r²SCAN+rVV10 predicts that Na3PuSb2Te6 [#12] has a unit cell volume (24 atoms) of 759.1 Å³.

r²SCAN+rVV10 gives In2AlSb3 [I-4m2] a unit cell volume of 392.6 Å³ and a number of atoms in the cell of 12.

r2SCAN gives CaCdCu4 [#216] a unit cell volume (24 atoms) of 369.2 Å³.

r2SCAN predicts that Zr5Zn2C3 [#166] has a unit cell volume (hexagonal axes) of 490.0 Å³ and a number of atoms in the cell of 30.

PBEsol gives rutile niobium(IV) oxide a unit cell volume (6 atoms) of 69.96 Å³.

rev-vdW-DF2 predicts that ScSI [#166] has a unit cell volume (hexagonal axes, 18 atoms) of 491.8 Å³ and a volume per atom of 27.32 Å³.

SevenNet-l3i5 (machine-learned potential) gives SrCuO6I [#149] a unit cell volume of 127.5 Å³ and a number of atoms in the cell of 9.

r²SCAN+U predicts that MgCoO2 [#33] has a unit cell volume of 190.6 Å³ and a number of atoms in the cell of 16.

PBEsol predicts that NiAl [R-3m] has a unit cell volume (hexagonal axes) of 73.17 Å³ and a number of formula units Z of 3.

HSE03 gives La3Tl2Ga [#164] a unit cell volume of 180.5 Å³ and a number of atoms in the cell of 6.

r2SCAN predicts that Eu2ZnH4Br2 [C2] has a unit cell volume (Z = 2) of 366.1 Å³ and a volume per atom of 20.34 Å³.

rVV10 predicts that RhCo3 [#187] has a unit cell volume (4 atoms) of 48.64 Å³.

r2SCAN predicts that P2BrCl7 [P21] has a unit cell volume of 593.8 Å³ and a number of atoms in the cell of 20.

WC gives MgNi2Sn [#225] a unit cell volume of 229.6 Å³ and a number of atoms in the cell of 16.

PBE gives TiCrN2 [#123] a unit cell volume of 37.06 Å³, a number of atoms in the cell of 4 and a volume per atom of 9.264 Å³.

HSE06+D3 predicts that LiCuMgGeS4 [#82] has a unit cell volume of 305.3 Å³, a number of formula units Z of 2 and a volume per atom of 19.08 Å³.

r²SCAN+rVV10 gives Ge3As6S [C2/m] a unit cell volume (Z = 4) of 976.4 Å³ and a volume per atom of 24.41 Å³.

r2SCAN predicts that CaFeO2 [P4/mmm] has a unit cell volume of 47.67 Å³, a number of atoms in the cell of 4 and a volume per atom of 11.92 Å³.

PET-OMat-S (machine-learned potential) gives Pt12Si3Ge [Cm] a unit cell volume of 490.2 Å³ and a number of formula units Z of 2.

PET-MAD-S 1.6+D3(BJ) (machine-learned potential) gives RbCl2F [#123] a unit cell volume of 105.4 Å³, a number of formula units Z of 1 and a volume per atom of 26.35 Å³.

CHGNet 0.3.0 (machine-learned potential) predicts that TiV3O8 [#12] has a unit cell volume of 249.8 Å³ and a number of atoms in the cell of 24.

PBEsol gives Ge7Si5 [#156] a unit cell volume of 259.9 Å³ and a number of atoms in the cell of 12.

r2SCAN gives Pb3Sn2S2Te3 [#160] a unit cell volume (hexagonal axes) of 918.5 Å³, a number of atoms in the cell of 30 and a volume per atom of 30.62 Å³.

PET-OMat-S (machine-learned potential) predicts that CaMgW2O8 [#82] has a unit cell volume (24 atoms) of 299.3 Å³.

r²SCAN+rVV10 predicts that Rb2PuSe3 [#12] has a unit cell volume of 791.5 Å³ and a number of atoms in the cell of 24.

LDA gives ZrSeS [#74] a unit cell volume (24 atoms) of 560.2 Å³ and a volume per atom of 23.34 Å³.

GFN1-xTB (tight binding) gives In5GaN6 [P-4m2] a unit cell volume (Z = 1) of 197.9 Å³.

GFN1-xTB (tight binding) gives Ga4PNAs2 [Pm] a unit cell volume (8 atoms) of 166.1 Å³ and a volume per atom of 20.77 Å³.

MACE-MPA-0+D3(BJ) (machine-learned potential) predicts that Ba2CaTi3O9 [P-3m1] has a unit cell volume (Z = 1) of 186.4 Å³.

PBEsol gives orthorhombic TiNiSi a unit cell volume of 153.5 Å³ and a number of atoms in the cell of 12.

PBE+D3(BJ)+U gives Cd4Se3S [#215] a unit cell volume of 222.3 Å³ and a number of formula units Z of 1.

r2SCAN predicts that MnCoSb [#131] has a unit cell volume (6 atoms) of 101.3 Å³ and a volume per atom of 16.88 Å³.